Simulation summary

Formula  Space group  System  measured  Theory  Result
C16H22Fe3N2O20P4  P-1  -  -  r2SCAN+rVV10  N 2p orbital occupancy per atom 2.6; mean energy of the filled nitrogen 2p states measured from the Fermi level -8.55 eV; H 1s orbital occupancy per atom 0.5; mean energy of the filled hydrogen 1s states measured from the Fermi level -8.72 eV; Fe 3d orbital occupancy per atom 6.2; mean energy of the filled iron 3d states measured from the Fermi level -3.55 eV
theta-Al2O3(100)  C2/m  thickness t = 11.5 Å  Al2O3 (amorphous): surface electron affinity = 3 eV  LDA  surface electron affinity χ 2.75 eV
YSc3O6  Ia-3  -  -  r2SCAN  net magnetization 0.00 μB/atom
Sr2BN2F(210)  Pnma  terminated by N over F  -  r2SCAN  energy of occupied surface states above the valence band maximum 0.20 eV; energy separation of unfilled surface states below the conduction-band bottom 0.28 eV; mean in-plane tensile surface stress 0.1 N/m
ThCr2Si2-type BaCo2As2  I4/mmm  -  -  r2SCAN  maximum local magnetic moment 1.12 μ_B; μ0M 0.00 T; absolute spin polarisation at the Fermi level 0.00 %; energy of the lowest non-ferromagnetic order relative to the ferromagnetic state -8 meV per magnetic atom
La4NiS7  C2/m  -  -  r2SCAN  bulk modulus divided by modulus of rigidity 2.51; longitudinal sound velocity 4.56 km s⁻¹; transverse wave speed cT 2.33 km s⁻¹; vm 2.61 km s⁻¹; ΘD 267 K; κph,min 0.61 W/m-K
GeSi2O6  Pnma  -  -  r2SCAN  volume per atom 8.4 Å³ per atom
TaNb5Sn2  P-4m2  -  -  r2SCAN  absorption cross section per unit volume of a small sphere in water from 400 to 700 nm 11 μm²/μm³; absorption cross section per unit volume of a small sphere in water from 700 to 1350 nm 4.5 μm²/μm³